Simulation summary

AuAsO3 (C2/m), at 600 K | r²SCAN | frequency below which heat is carried (50%): 65 cm-1 | frequency below which heat is carried (90%): 249 cm-1